r2SCAN+U predicts that ZnNiPdO4 (space group Imma) has an average QTAIM atomic volume of Zn of 11.0 Å3, an average QTAIM atomic volume of Ni of 8.5 Å3, an average QTAIM atomic volume of Pd of 10.8 Å3 and an average QTAIM atomic volume of O of 11.3 Å3. r2SCAN + spin-orbit coupling gives CrGeON (space group No. 129) a Cr orbital magnetic moment (spin quantization axis along c) of 0.000 Bohr magnetons. r2SCAN with HSE06 band edges predicts that a vacant Te site (VTe) in RuAsTe (space group No. 14) (Δμ at the growth limit of lowest defect ΔH$_{f}$) (remark: further charges may be stable) has an E$_{form}$ at the VBM (q = +1) of 2.02 eV and an E$_{form}$ at the VBM (q = 0) of 2.78 eV. PET-OMAD-S (machine-learned potential) predicts that Na$_{2}$ZnPbSeS$_{3}$ (space group No. 8) has a lowest ω$_{opt}$(Γ) (< 0 if imaginary) of 51.52 1/cm.